trigonal yttrium oxide fluoride, tungsten interstitial defect ($\mathrm{W_{i}}$)
functional: DD-RSH-CAM
remark: further charges may be stable
(2+/+) level relative to the valence band maximum: 5.74 eV
(2+/+) level's depth below the conduction band minimum: 2.79 eV
(+/0) level relative to the valence band maximum: 6.89 eV
(+/0) level's depth below the conduction band minimum: 1.65 eV

K-phase YSiO2N (C2/c), interstitial H
functional: r2SCAN with HSE06 band edges
remark: By its imaginary polar vibration the perfect crystal would distort at 0 K, and these numbers are for the undistorted form
(+/-) level relative to the valence band maximum: 3.72 eV
(+/-) level's depth below the conduction band minimum: 2.05 eV